Ag₂HfTeO₆ (space group Fm3̄m, #225); r²SCAN; Pugh's ductility index (B/G): 2.02; longitudinal sound velocity: 6.24 km s⁻¹; S-wave velocity VS: 3.41 km s⁻¹; Debye-averaged speed of sound: 3.80 km s⁻¹; Debye temperature TD: 488 K; κph,min: 1.4 W m⁻¹ K⁻¹